Computed values

Task: estimate the r²SCAN result for Sc3Se2S (Immm) (remark: has imaginary modes).
Answer: most imaginary phonon frequency -122 cm⁻¹ and highest phonon frequency ω_max 367 cm⁻¹

Q: What does r2SCAN+SOC give for Co3Ge (P63/mmc)?
A: The Co orbital magnetic moment (spin quantization axis along c) is 0.051 Bohr magnetons and the orbital moment of Co for a-axis magnetisation is 0.072 Bohr magnetons.

Task: estimate the HSE06+D3(BJ) result for a neutral S monovacancy (site 1 of 7) in Mo2Nb2S7Se (Pm, No. 6) (24-atom simulation cell).
Answer: density of states N(E) averaged over approximately E_F ± 0.4 eV 0.320 states/eV per atom

Task: estimate the r²SCAN result for TaMoPd4 (Pmmm).
Answer: volume per atom 15 Å3/atom

Q: What does r2SCAN with HSE06 band edges give for Pt vacancy in YPtSb (F-43m) (in the growth that favours it most)?
A: The defect formation energy ΔH_D,q (q = 0, E_F = E_V) is 0.46 eV.

Q: What does HSE06+SOC give for p-type carriers in strontium molybdenum nitride Sr5Mo2N7 (P-1, No. 2) (remark: The holes are so heavy that they may hop rather than move in bands, which the calculation assumes)?
A: The thermopower at 300 K for a doping level of 1e+18 cm⁻³ is 670 μV/K, the thermopower at 300 K for a doping level of 1e+19 cm⁻³ is 472 μV/K, the thermopower at 300 K for a doping level of 1e+20 cm⁻³ is 273 μV/K and the thermopower at 300 K for a doping level of 1e+21 cm⁻³ is 66 μV/K.

Q: What does r2SCAN+rVV10 give for C15H8N2OS (P21, No. 4)?
A: The m*_h,b is 1.0 m_e and the hole mass along the a-axis is 7.7 m_e.

Q: What does RPA on RPBE's orbitals, for r2SCAN+rVV10's lowest face give for the magnesium carbide MgC2 (P42/mnm, No. 136)?
A: The surface energy γ (RPA) is 0.44 J m⁻².